First-principles data

TaPd2 in Immm, +3.6% biaxial strain in the (001) plane
functional: DFT-PBEsol
lowest Γ-point phonon frequency excluding acoustic modes (imaginary reported as negative): 101.1 1/cm

vanadium dioxyfluoride in Cc, No. 9
functional: DFT-HSE06
theoretical minimum direct energy gap: 3.36 eV
theoretical band gap including spin-orbit coupling: 3.34 eV

Cu6Au8Ga in R-3
functional: DFT-r2SCAN
Ga 4p PDOS per atom integrated over occupied states: 2.5
gallium 4p band centre (filled states only, Fermi level at zero): -4.12 eV

erbium oxyselenide(011̄1) surface in P3̄m1, No. 164, O-terminated, with Er beneath, from the bulk band edges
functional: DFT-HSE06
remark: 4f levels left out
surface electron affinity χ: 2.3 eV

Pb₂HgHf₉ in P4/mmm, No. 123
functional: DFT-r2SCAN
bulk elastic modulus: 112 GPa

VGaMn₃Se₈ in R3m, No. 160
functional: DFT-r2SCAN
modulus of rigidity: 20 GPa
E-modulus: 54 GPa

4Hb-tantalum disulfide in P6₃/mmc, No. 194, +1.5% strain applied along the [11̄00] axis
functional: r2SCAN+D3(BJ)
DOS near EF (about ±0.4 eV): 0.512 states/eV per atom
energy relative to the unstrained structure: 2.447 meV per atom
uniaxial stress (tension positive): 2.677 GPa

Cr₈Cu₃GeS₁₆ in R3m, No. 160
functional: DFT-r2SCAN
modulus of rigidity: 39.7 GPa
E-modulus: 104 GPa
Poisson ratio: 0.32
density ρ: 4.07 g/cm^3
incompressibility K: 94.8 GPa
universal anisotropy factor AU: 0.13

SrCaAg2Zn2 in P-3m1
functional: DFT-r2SCAN
minimum Ag–Zn interatomic distance: 2.64 Å
minimum Ca–Zn interatomic distance: 3.18 Å
minimum Sr–Ag interatomic distance: 3.46 Å

Ni2GeTe5 in P63/mmc
functional: r2SCAN+rVV10
net spin moment: 0.0 Bohr magnetons per atom

ordered Cs₁.₅K₀.₅ThSe₃ in C2/m, No. 12
functional: r2SCAN+rVV10
average partial charge on cesium by Bader partitioning: 0.78 e
average partial charge on potassium by Bader partitioning: 0.79 e
average partial charge on thorium by Bader partitioning: 2.24 e
average partial charge on selenium by Bader partitioning: -1.27 e

Ga₂CdTeSe₃ in P1, No. 1
functional: r2SCAN + SOC
valence-band split-off energy: 0.52 eV
hole-band spin splitting: 0.00 meV
VB spin-splitting coefficient α: 0.09 eV Å
conduction-band spin splitting: 0.00 meV
spin-splitting coefficient α for conduction electrons: 0.18 eV Å

Mn4TiS8 in R-3m
functional: r2SCAN + SOC
titanium orbital moment m_orb for S ∥ c: -0.008 μB
orbital moment per Ti atom (M ∥ a): -0.011 μB

monoclinic hafnium oxide in P2₁/c, No. 14, Sn–Sn complex (Sn_Hf–Sn_Hf)
functional: DFT-r2SCAN
lowest energy found at a separation of 4.54 Å relative to the nearest-neighbor pair (charge state 0): 0.04 eV

RuBaTeO₆ in P312, No. 149
functional: DFT-r2SCAN
hull distance: 0.0 meV per atom
cohesion energy: 4.78 eV atom⁻¹
density ρ: 5.53 g/cm^3
ΔHf (incl. SOC): -1.702 eV atom⁻¹

GaAuCuMn in F4̄3m, No. 216
functional: DFT-r2SCAN
net magnetization: 0.81 T
spin polarisation at the Fermi level: -21 %

SnIn₂Rh in Cmcm, No. 63
functional: DFT-r2SCAN
imaginary dielectric function ε2 (interband only) at 3 eV: 16
imaginary dielectric function ε2 (interband only) at 5 eV: 7.4

palladium selenate in C2/c, No. 15, Pd vacancy
functional: DFT-HSE06
remark: further charges may be stable
E(-/2-) - E_VBM: 1.69 eV
E_CBM - E(-/2-): 1.62 eV

V₂O₉Se₂ in P2₁/c, No. 14
functional: r2SCAN+rVV10
electron m* at 17° relative to [101]: 3.1 m_e
electron effective mass along b: 9.3 m_e
electron m* at 19° relative to [101̄]: 15 m_e

V₂SiS₄ in Pnma, No. 62
functional: DFT-HSE06
theoretical minimum direct energy gap: 2.79 eV

IrCoMn₆ in Cmmm, No. 65
functional: DFT-r2SCAN
theoretical band gap including spin-orbit coupling: 0.00 eV

La4GaPS2 in P2/m
functional: DFT-PBEsol
remark: doubtful
intrinsic resistivity at 300 K: 60 μΩ cm

GaB₂P₂Sb in P3m1, No. 156
functional: DFT-PBEsol
average volume per atom: 16 Å^3/atom

Ga₅InNP₄As in R3, No. 146
functional: DFT-PBEsol
heat of formation: -0.3 eV atom⁻¹

InTl₂Cs₃O₆ in C2/m, No. 12
functional: DSH
theoretical band gap: 3.3 eV

SnAl₂ZnN₄ in I4̄, No. 82
functional: DFT-HSE06
heat of formation: -0.7 eV atom⁻¹

LiLa2RuO6 in P21/c
functional: DFT-r2SCAN
electron band mass: 3.10 m_e

CsBa2Br5 in P21/c
functional: r2SCAN+rVV10
hull distance: 0.0 meV per atom
cohesion energy: 4.02 eV atom⁻¹
density ρ: 4.56 g/cm^3
lab value: CsBa2Br5 (P21/c): density = 4.48 g/cm³ (single crystal, Eu-doped)

ZnAgKBr₄ in P2₁/m, No. 11
functional: r2SCAN+rVV10
minimum Zn–Br interatomic distance: 2.38 Å
minimum Ag–Br interatomic distance: 2.67 Å
minimum K–Br interatomic distance: 3.26 Å

GaZn₂Te₄ in I4̄2m, No. 121
functional: r2SCAN+rVV10
λ_dip (reflectance): 410 nm
reflectance at the dip: 26 %

Si11As7 in P2/m
functional: DFT-HSE06
theoretical band gap: 1.5 eV

CuLa₃GeSe₇ in P6₃, No. 173
functional: r2SCAN+rVV10
me* (DOS): 1.1 m_e
NC (300 K): 2.7e+19 cm^-3
energy separation to the next conduction band: 0.35 eV
effective mass of a hole (m*h): 1.4 m_e
mdh*: 2.1 m_e
VB effective density of states at 300 K: 7.6e+19 cm^-3